Simulation summary

Hg4STe3 in P3m1 was studied in r2SCAN+D3(BJ), where its ΔHf equals -0.16 eV per atom.
rhombohedral Na2NpI6 in R-3 was studied in r2SCAN+rVV10, where its calculated lowest direct bandgap equals 1.49 eV and its calculated band gap with SOC equals 1.31 eV.
tetragonal Na4PdPtH4 in P4/mmm was studied in r²SCAN, where its volume-specific absorption cross-section σ_abs/V of a small sphere in H₂O (400–700 nm) equals 34 μm²/μm³ and its volume-specific absorption cross-section σ_abs/V of a small sphere in H₂O (700–1350 nm) equals 5.0 μm²/μm³.
Se vacancy in In2SeS2 in P-3m1 was studied in DD-RSH-CAM (remark: further charges may be stable; By its imaginary polar vibration the perfect crystal would distort at 0 K, and these numbers are for the undistorted form), where its trap level Et − Ev (+2/+1) equals 1.30 eV, its trap depth Ec − Et (+2/+1) equals 0.00 eV, its trap level Et − Ev (+1/0) equals 1.30 eV and its trap depth Ec − Et (+1/0) equals 0.00 eV.
Within HSE06+SOC, rhombohedral CoAuS2 in R-3m is found to have an intrinsic Seebeck coefficient along the a axis at 900 K of -106 μV K⁻¹, an undoped c-axis Seebeck coefficient at 600 K of -224 μV K⁻¹ and an undoped c-axis Seebeck coefficient at 900 K of -183 μV K⁻¹.
Within r2SCAN+rVV10, monoclinic MnSnS4 in P2/m is found to have a shear modulus of 23.4 GPa, an E-modulus of 58.1 GPa, a Poisson's ratio of 0.24, a ρ_calc of 4.04 g/cm3, a bulk modulus (K) of 26.7 GPa and a universal anisotropy index A^U of 6.2.
Within r2SCAN with HSE06 band edges, holmium at the erbium position (Ho_Er) in rhombohedral K4Er3ScO8 in R-3m (in the growth that favours it most) is found to have a formation energy (charge 0, Fermi level at VBM) of 0.03 eV.
Within r²SCAN, hexagonal W2Mn3Si in P6_3/mmc is found to have a maximum on-site magnetic moment of 1.90 μ_B, a volume magnetization μ0M of 0.00 T, a magnitude of the spin polarisation of the Fermi-level density of states of 0.00 % and a lowest energy among non-FM spin configurations, referenced to FM of -23 meV per magnetic atom.
F-43m SiGe(110) grown on P6_3/mmc MoS2(0001) was studied in r2SCAN+rVV10 with HSE06 band edges, where its valence band offset of SiGe with respect to MoS2 equals 0.420 eV and its conduction band offset of SiGe with respect to MoS2 equals -0.0179 eV.
Fm-3m YSe(100) on P63mc InN(10-10) was studied in r2SCAN+rVV10, where its minimum interfacial distance equals 2.15 angstrom and its interface dipole equals -1.74 eV.
La5Ga2Si in I4/mcm was studied in r²SCAN, where its magnetic moment equals 0.05 μ_B/atom.
rhombohedral Ni3AuAs8 in R-3 was studied in r²SCAN, where its ε2 at 3 eV excluding the intraband (Drude) term equals 25 and its ε2 at 5 eV excluding the intraband (Drude) term equals 7.6.
Within r²SCAN, GdPdSn in Pnma is found to have an elastic stiffness constant C44 of 42.9 GPa, an elastic stiffness constant C55 of 39.5 GPa and an elastic stiffness constant C66 of 37.4 GPa.
Within r²SCAN, hexagonal Mg4RhPdGe2 in P-6m2 is found to have a ΔHf of -0.50 eV per atom.
Within r2SCAN+U shifted to the HSE06 gap, PbMo(BO3)2 in R-3 is found to have a static index of refraction (electronic only) of 2.13, an electronic dielectric constant of 4.52, an index of refraction n for 589 nm light of 2.17, a static electronic birefringence of 0.114, a birefringence at 589 nm of 0.087 and an energy at which direct absorption first reaches 1 per micrometre of 1.79 eV.
rhombohedral ordered Ga0.2Al0.8P0.2Sb0.8 in R3m (+3% biaxial strain in the (0001) plane, other dimensions held) was studied in MACE-MPA-0 (machine-learned potential), where its lowest zone-centre optic mode frequency (negative when imaginary) equals 37.30 1/cm.
Within r²SCAN, orthorhombic Y6RuZn5 in Cmmm is found to have a ΔHf of -0.41 eV per atom.
Within r2SCAN+rVV10, orthorhombic ordered Sn0.25Ge0.75Te in Pmn2_1 is found to have a number of 5s electrons per tellurium atom in filled states of 1.8, a normalized first moment of the occupied Te 5s projected density of states about the VBM of -11.55 eV, a number of 5p electrons per tellurium atom in filled states of 4.1 and a normalized first moment of the occupied Te 5p projected density of states about the VBM of -3.16 eV.
Within r²SCAN, orthorhombic Ca6Pt2Au in Immm is found to have a density of states at the Fermi energy of 0.35 per eV per atom.
Within r2SCAN+rVV10, rhombohedral SrLaPS in R3m is found to have an incompressibility of 62 GPa.
monoclinic RbRh3S5 in C2/m was studied in r²SCAN, where its energy above hull (E_hull) equals 0.0 meV/atom, its cohesive energy per atom equals 4.29 eV per atom and its ρ_calc equals 5.28 g/cm3.
Within HSE06, on the structure from r2SCAN+rVV10, monoclinic Ge2TeS2 in Cc is found to have an ε∞ (HSE06) of 6.00.
A neutral gold-on-barium antisite (Au_Ba) in tetragonal Ba2Au5As3 in P-4m2 (30-atom cell) was studied in HSE06, where its density of electronic states g(E) within roughly 0.4 eV on either side of the Fermi level equals 0.226 states/eV per atom.
Within r²SCAN, tetragonal Nb5Ga3 in I4/mcm is found to have a CIELAB lightness L* of 78, an a* value of -1, a yellowness (b*) of -1 and a CIELAB chroma C* of 1.